{"compound": "ordered Mg₀.₈Zn₀.₂Se", "space_group": "Cmc2₁", "method": "HSEsol", "optical permittivity ε_opt": 4.60, "minimum optical phonon frequency at q = 0 [cm-1]": 32, "highest Γ-point phonon frequency including LO–TO splitting [cm-1]": 345}
{"compound": "As2 F12 Mn1", "space_group": "I4̄2d", "method": "r²SCAN+U and HSE06", "optical permittivity ε_opt": 1.91, "ionic dielectric constant": 2.57, "refractive index (RI)": 1.38, "double refraction": 0.016, "reflectivity below the band gap": 0.026, "electronic polarizability α_e [Å³ per formula unit]": 11.9}
{"compound": "clinopyroxene NaCrGe₂O₆", "method": "HSE06", "optical permittivity ε_opt": 3.41, "refractive index (RI)": 1.85, "double refraction": 0.029, "reflectivity below the band gap": 0.089, "electronic polarizability α_e [Å³ per formula unit]": 12.2}
{"compound": "Mn1 Mo1 O6 Sr2", "space_group": "P2₁/c", "method": "HSE06", "optical permittivity ε_opt": 4.81, "refractive index (RI)": 2.19, "double refraction": 0.008, "reflectivity below the band gap": 0.140, "electronic polarizability α_e [Å³ per formula unit]": 17.2}